DFT results

Compound; Space group; System; Functional; Remark; Result
LiTbMo2O8; C2; -; r2SCAN meta-GGA; 4f moments left out; net magnetic moment μ 0.00 Bohr magnetons per atom
NaMgAlF6; R3; -; r2SCAN meta-GGA; -; "high-frequency relative permittivity 1.86; lowest optic-mode frequency ω_opt,min 13 cm⁻¹; highest optical phonon frequency for q → 0 including the nonanalytic term 724 cm⁻¹"
Bi2TiMoO8; C2; V_O^0 (site 2 of 4), 24-atom supercell; DFT-LDA; doubtful: the moment doesn't fit the electron count, so bands are partly filled on this k-mesh; "total spin magnetic moment of the cell 0.629 μB; maximum local spin moment 0.362 μB"
Li4FeSb2; Cm; -; r2SCAN meta-GGA; -; "maximum on-site magnetic moment 3.27 μB; μ_0M_s 0.00 T; FM stabilisation energy against the most favourable competing order -67 meV per magnetic atom"
TiTaH4; I41/amd; element: H; PBEsol, harmonic; -; "lowest non-acoustic phonon frequency at Γ using the PBEsol functional (negative values denote imaginary modes) 131 cm⁻¹; PBEsol maximum zone-center phonon frequency without the nonanalytic term 1478 cm⁻¹; lowest cell-doubling zone-boundary phonon frequency from PBEsol (imaginary frequencies given as negative) 77 cm⁻¹; PBEsol frequency of the most unstable phonon mode (negative, or 0 if no mode is unstable) 0 cm⁻¹; ω_max (PBEsol phonons) 1478 cm⁻¹; PBEsol mean phonon frequency ⟨ω⟩ 920 cm⁻¹"
GeSi3; Fmm2; -1% axial strain in the [100] direction; PET-OMat-S (machine-learned potential); -; "strain energy per atom 0.975 meV/atom; applied uniaxial stress (σ > 0 for tension) -1.431 GPa"
Li7Si2; P-6m2; -; r2SCAN meta-GGA; -; average volume per atom 14.8 Å3/atom
SrMg2As2; I4/mmm; -; r2SCAN meta-GGA; -; "high-frequency relative permittivity 8.54; lowest optic-mode frequency ω_opt,min 45 cm⁻¹; highest optical phonon frequency for q → 0 including the nonanalytic term 322 cm⁻¹; Sr vibrational wavenumber (in phase with its own images) 73 cm⁻¹"